* InSbTe$_{3}$ (R3m): TPSS (remark: doubtful) DOS near E$_{F}$ (about ±0.2 eV) 0.155 states/eV per atom